Compound	Symmetry	System	Method	Remark	Magnetic moment [μ_B/atom]
CaGe5(P2Se6)3	No. 1	-	r2SCAN+rVV10	-	0.0
Na2MnH6	No. 225	-	LDA (VWN)	-	0.3
Zr2VS4Te2	Cm	sheet, 1 layer	HSE06+D3(BJ)	-	0.2
Mn2FeIrP2	No. 26	-	r²SCAN	-	0.0
V2CrTe6	No. 12	-	rev-vdW-DF2	doubtful	0.1
Y5Zn2Te2	No. 63	-	r2SCAN+rVV10	-	0.1
Rb4Pu3HfS8	R-3m	-	r2SCAN+rVV10	-	1.0
Zn2Si2As3P	C2	-	HSE	-	0.0
monoclinic iron(III) niobate	No. 13	under biaxial strain of +1% in the (001) plane	mBJ	-	0.8
La4Pt6O19	No. 197	-	r²SCAN	-	0.1
NaTbO2	No. 141	-	PBEsol+SOC	-	1.5
KCrBr2F	P4/mmm	-	r2SCAN+U+rVV10	-	0.0
MnPd8Zn2	No. 12	-	r²SCAN	-	0.0
Cu48GaSn15	No. 42	-	r²SCAN	-	0.0
Fe17O18	No. 2	-	r2SCAN+U	-	0.0
Sc3Ti2N5	No. 166	-	r²SCAN	-	0.0
Mn4CoPtNi4	No. 83	under biaxial strain of +3% in the (001) plane	v2-sregTM	not the ground state	1.8
LiCoFeO4	No. 74	-	r2SCAN+U	-	0.0
K2CoBr2F2	C2/m	-	r2SCAN+U	-	0.4
PtRu2O6	No. 164	-	r²SCAN	-	0.0
OsGe	No. 198	-	r²SCAN	-	0.0
NiPd3	No. 139	-	r²SCAN	-	0.5
FeMnSe3	P21/m	-	r²SCAN	-	1.0
Li4OsO5	No. 87	-	r²SCAN	-	0.0
CrTaN2	No. 8	-	r²SCAN	-	0.0
triclinic CuWO4	P-1	-	r²SCAN	-	0.0
Hf4MnRu3	No. 123	-	r²SCAN	-	0.0
Eu4MgTi3O12	No. 2	-	r²SCAN	-	1.3
AgGe4Te5	No. 139	-	r2SCAN+rVV10	-	0.0
lonsdaleite silicon	-	-	r2SCAN+rVV10	-	0.0
Ba7PbGa32O56	No. 5	-	r²SCAN	-	0.0
Rb3Mn2PaO8	No. 5	-	r2SCAN+U	-	0.4